formula	symmetry	functional	remark	result
VGa$_{3}$O$_{7}$	R3m	DFT (r2SCAN)	-	cell volume (hexagonal axes) 391.7 Å³; number of atoms in the cell 33; volume per atom 11.87 Å³
V$_{6}$CN$_{5}$	P2/m	PET-MAD-S 1.6 (machine-learned potential)	-	cell volume 104.2 Å³; number of atoms in the cell 12; volume per atom 8.682 Å³
In5BAs2Sb4	P3m1	DFT (PBEsol)	-	cell volume 361.3 Å³; number of formula units Z 1
tetragonal perovskite TiBaO$_{3}$	-	rigid-ion Morse (force field)	doubtful	cell volume (5 atoms) 64.13 Å³; volume per atom 12.83 Å³
Al$_{2}$Ga$_{3}$InP$_{2}$As$_{4}$	P1	DFT (PBEsol)	-	cell volume (12 atoms) 272.0 Å³
W$_{2}$BaO$_{7}$	C2/c	DFT (r2SCAN)	-	cell volume 579.2 Å³; number of formula units Z 4
In$_{7}$N$_{5}$	P3m1	r2SCAN+rVV10	-	cell volume 209.5 Å³; number of atoms in the cell 12
Ca3Pt4Zn4	Immm	DFT (r2SCAN)	-	cell volume 417.6 Å³; number of formula units Z 2
LaZnAl2Ga	I4mm	PET-OMAD-S (machine-learned potential)	-	cell volume (10 atoms) 193.0 Å³; volume per atom 19.30 Å³
Na2PdBr6	R-3	HSE06+D3(BJ)	-	cell volume (hexagonal axes, 27 atoms) 702.8 Å³
AlPd$_{2}$LiO$_{6}$	C2/m	r2SCAN+rVV10	-	cell volume 215.6 Å³; number of atoms in the cell 20
Mg6Zr3Sc5	Amm2	DFT (PBEsol)	-	cell volume 634.0 Å³; number of atoms in the cell 28
BiLa$_{2}$LiO$_{6}$	P2$_{1}$/c	DFT (r2SCAN)	-	cell volume (20 atoms) 274.4 Å³
Cu$_{7}$NaO$_{4}$	C2/m	DFT (PBEsol)	-	cell volume 319.9 Å³; number of formula units Z 2
AgCu3Ni2Sn2	R-3m	DFT (PBEsol)	-	cell volume (hexagonal axes) 336.1 Å³; number of atoms in the cell 24; volume per atom 14.00 Å³
Zn$_{2}$Ni$_{3}$La	Cmmm	MACE-MPA-0 (machine-learned potential)	-	cell volume 187.4 Å³; number of formula units Z 2; volume per atom 15.62 Å³
C$_{24}$H$_{22}$CoN$_{8}$O$_{4}$S$_{2}$	P-1	r2SCAN+rVV10	-	cell volume (61 atoms) 619.1 Å³
Bi$_{2}$Ni$_{3}$Se$_{2}$	R-3m	DFT (r2SCAN)	-	cell volume (hexagonal axes, Z = 3) 399.0 Å³
C$_{7}$H$_{7}$MnN$_{7}$O	Cc	r2SCAN+rVV10	-	cell volume 962.3 Å³; number of formula units Z 4; volume per atom 10.46 Å³
Al$_{3}$InSc$_{4}$N$_{8}$	C2/m	PET-OMat-S (machine-learned potential)	-	cell volume (32 atoms) 338.9 Å³
PbCu(OH)$_{4}$·H$_{2}$O	P1	DFT (r2SCAN)	-	cell volume 152.5 Å³; number of atoms in the cell 13; volume per atom 11.73 Å³
GaIn$_{3}$ScN$_{5}$	R3m	PET-OMat-S (machine-learned potential)	-	cell volume (hexagonal axes, 30 atoms) 448.2 Å³
Ga$_{2}$Ru	Fddd	DFT (r2SCAN)	-	cell volume 336.3 Å³; number of atoms in the cell 24
AlVIr$_{2}$	Fm-3m	DFT (PBE)	-	cell volume (16 atoms) 225.6 Å³; volume per atom 14.10 Å³
Fe$_{2}$LaO$_{6}$	P-31m	DFT (r2SCAN)	-	cell volume 107.6 Å³; number of atoms in the cell 9
AuNiO$_{2}$	R-3m	r2SCAN+U	-	cell volume (hexagonal axes) 138.8 Å³; number of atoms in the cell 12; volume per atom 11.57 Å³
NiCo$_{4}$Fe	P3m1	DFT (PBEsol)	-	cell volume (Z = 1) 62.96 Å³
alpha-quartz GeO$_{2}$	P3$_{1}$21	DFT (PBE)	-	cell volume (Z = 3) 129.4 Å³
CrKCsI$_{4}$	P-4n2	DFT (r2SCAN)	-	cell volume (Z = 2) 692.0 Å³
Y2GaAlN4	C2/m	PET-OMat-S+D3(BJ) (machine-learned potential)	-	cell volume 185.3 Å³; number of atoms in the cell 16
rock-salt SnTe	Fm-3m	DFT (PBEsol)	-	cell volume 248.9 Å³; number of atoms in the cell 8
Ir	-	DFT (PBE)	-	cell volume (4 atoms) 58.07 Å³